{"formula": "RaP3", "sg": "P2_1/c", "xc": "r2SCAN+rVV10", "principal component of the electric field gradient at the radium site [×10²¹ V/m²]": -12.0, "(Vxx − Vyy)/Vzz at the Ra site": 0.40}
{"formula": "Sr2PtO3", "sg": "Immm", "xc": "r²SCAN", "principal component of the electric field gradient at the strontium site [×10²¹ V/m²]": -1.47, "(Vxx − Vyy)/Vzz at the Sr site": 0.43, "magnitude of e²qQ/h at the Sr site [MHz]": 10.9, "frequency of the uppermost Sr NQR line [MHz]": 1.78}
{"formula": "BaLa4Se6", "sg": "Cmcm", "xc": "r2SCAN+rVV10", "principal component of the electric field gradient at the barium site [×10²¹ V/m²]": 8.03, "(Vxx − Vyy)/Vzz at the Ba site": 0.37, "magnitude of e²qQ/h at the Ba site [MHz]": 45.8, "frequency of the uppermost Ba NQR line [MHz]": 23.4}
{"formula": "RbNaSnF6", "sg": "P-31c", "xc": "r²SCAN", "principal component of the electric field gradient at the rubidium site [×10²¹ V/m²]": -2.12, "(Vxx − Vyy)/Vzz at the Rb site": 0.00, "magnitude of e²qQ/h at the Rb site [MHz]": 6.84, "frequency of the uppermost Rb NQR line [MHz]": 3.42, "principal component of the electric field gradient at the sodium site [×10²¹ V/m²]": 0.57, "(Vxx − Vyy)/Vzz at the Na site": 0.00}
{"formula": "Chevrel-phase SmMo6S8", "xc": "r²SCAN", "principal component of the electric field gradient at the molybdenum site [×10²¹ V/m²]": 3.37, "(Vxx − Vyy)/Vzz at the Mo site": 0.98, "magnitude of e²qQ/h at the Mo site [MHz]": 1.79, "frequency of the uppermost Mo NQR line [MHz]": 0.475}
{"formula": "HgGaCl4", "sg": "P-1", "xc": "r2SCAN+rVV10", "principal component of the electric field gradient at the gallium site [×10²¹ V/m²]": 4.85, "(Vxx − Vyy)/Vzz at the Ga site": 0.35, "magnitude of e²qQ/h at the Ga site [MHz]": 20.1, "frequency of the uppermost Ga NQR line [MHz]": 10.2}
{"formula": "TiP3O9", "sg": "Cc", "xc": "r2SCAN+U", "principal component of the electric field gradient at the titanium site [×10²¹ V/m²]": 8.82, "(Vxx − Vyy)/Vzz at the Ti site": 0.06, "magnitude of e²qQ/h at the Ti site [MHz]": 52.7, "frequency of the uppermost Ti NQR line [MHz]": 11.3}
{"formula": "YMgRh4In2", "sg": "P4/mmm", "xc": "r²SCAN", "principal component of the electric field gradient at the rhodium site [×10²¹ V/m²]": -1.78, "(Vxx − Vyy)/Vzz at the Rh site": 0.21}
{"formula": "Sc3CoGa", "sg": "Fmmm", "xc": "r²SCAN", "principal component of the electric field gradient at the cobalt site [×10²¹ V/m²]": 0.79, "(Vxx − Vyy)/Vzz at the Co site": 0.57, "magnitude of e²qQ/h at the Co site [MHz]": 8.04, "frequency of the uppermost Co NQR line [MHz]": 1.66, "principal component of the electric field gradient at the gallium site [×10²¹ V/m²]": -2.75, "(Vxx − Vyy)/Vzz at the Ga site": 0.31}
{"formula": "MgRu2Ga2", "sg": "P4/mbm", "xc": "r²SCAN", "principal component of the electric field gradient at the magnesium site [×10²¹ V/m²]": 3.57, "(Vxx − Vyy)/Vzz at the Mg site": 0.00, "magnitude of e²qQ/h at the Mg site [MHz]": 17.2, "frequency of the uppermost Mg NQR line [MHz]": 5.16, "principal component of the electric field gradient at the ruthenium site [×10²¹ V/m²]": 2.02, "(Vxx − Vyy)/Vzz at the Ru site": 0.77}
{"formula": "SrCa2AlO", "sg": "P4/mmm", "xc": "r²SCAN", "principal component of the electric field gradient at the strontium site [×10²¹ V/m²]": -2.27, "(Vxx − Vyy)/Vzz at the Sr site": 0.00, "magnitude of e²qQ/h at the Sr site [MHz]": 16.8, "frequency of the uppermost Sr NQR line [MHz]": 2.80, "principal component of the electric field gradient at the calcium site [×10²¹ V/m²]": -4.09, "(Vxx − Vyy)/Vzz at the Ca site": 0.20}
{"formula": "La2Mg2In3", "sg": "Cmcm", "xc": "r²SCAN", "principal component of the electric field gradient at the magnesium site [×10²¹ V/m²]": -0.68, "(Vxx − Vyy)/Vzz at the Mg site": 0.72, "magnitude of e²qQ/h at the Mg site [MHz]": 3.25, "frequency of the uppermost Mg NQR line [MHz]": 0.900}